Simulation summary

Compound; Space group; Theory; Remark; Median photon energy of the optical transitions [eV]
PbS2 (lead(IV) sulfide); Pnnm, No. 58; PBEsol; -; 3.274
BiNa3O4; I4/mmm, No. 139; mBJ; -; 5.958
SnSiO4; Cmmm, No. 65; mBJ; -; 12.86
CuNa2CsO2; Fmmm, No. 69; PBEsol; doubtful: it relaxed to a cell whose proportions differ from the given one's by over 8%; 5.664